DFT results

According to r²SCAN, Mo4Na4O16Zr [I41/a] has a calculated Eg^dir of 4.04 eV.
According to B3LYP, Re4Si7 [Cm] has a calculated Eg^dir of 0.99 eV. Measurements on ReSi1.75 (alloy, triclinic, P1) find a smallest direct gap of 0.36 eV (298 K, optical measurements).
According to r2SCAN+U, CaCuGe2O6 [C2/c] has a calculated Eg^dir of 2.28 eV.
At the HSE level, Br4CuI2 [P1] shows a calculated Eg^dir of 1.11 eV.
According to HSE, Li8TaO6 [P-1] has a calculated Eg^dir of 1.80 eV.
According to HSE06+D3, ordered Sn0.5Ge0.5Se [R3m] has a calculated Eg^dir of 1.17 eV and a mass density of 5.81 g/cm³.
At the HSE level, ClO4Y3 [Cmcm] shows a calculated Eg^dir of 5.70 eV and a calculated electronic band gap Eg with SOC included of 5.70 eV.
At the HSE level, Ga2N4Sr3 [C2/c] shows a calculated Eg^dir of 2.74 eV.